Computed values

Q: What does DFT (r2SCAN) give for Co3Cu2Ga8 (Cmmm, #65)?
A: The resistivity times mean free path along worst axis is 15.9 ×10⁻¹⁶ Ω m².

Q: What does DFT (r2SCAN) give for ThCr2Si2-type SrCo2Si2?
A: The volume is 16.6 Å³ per atom.